Within r2SCAN meta-GGA, ZnSnN₂ in P3m1, No. 156 is found to have a total magnetic moment of 0.00 μB per formula unit.
Within DFT (PBE), LiCaAlF₆ (LiCAF) is found to have a total magnetic moment of 0.00 μB per formula unit.
Within r2SCAN meta-GGA, LiMg₄InSi in P4/mmm, No. 123 is found to have a magnetic moment of 0.00 μB/formula unit.
Within r2SCAN meta-GGA, Lu2MoO5 in P4/m is found to have a net moment of 0.00 μB/formula unit.
half-Heusler TaIrGe was studied in r2SCAN+rVV10, where its magnetic moment equals 0.00 μB/formula unit.
Within r2SCAN meta-GGA, TaNb₂Mo₂ in Cmcm, No. 63 is found to have a net magnetic moment of 0.00 μB per formula unit.
Within r2SCAN meta-GGA, Zr4BN3 in Pm-3m is found to have a magnetic moment of 0.00 μB/formula unit.
monazite-type CePO₄ was studied in r2SCAN+U (remark: the magnetic order is undecided), where its net magnetic moment equals 1.00 μB per formula unit.
Within PBEsol+U, SrEuPt₂Ge₆ in Amm2, No. 38 (remark: another spin order may be lower) is found to have a net magnetic moment per formula unit of 6.99 μB.
ThPt₂Cu in R-3m, No. 166 was studied in r2SCAN meta-GGA, where its magnetic moment equals 0.00 μB/formula unit.
Within r2SCAN meta-GGA, MoCrPt₆ in P4/mmm, No. 123 is found to have a magnetic moment per formula unit of 4.63 μB.
LaNiAl2 in Pnma was studied in r2SCAN meta-GGA, where its magnetic moment equals 0.00 μB per formula unit.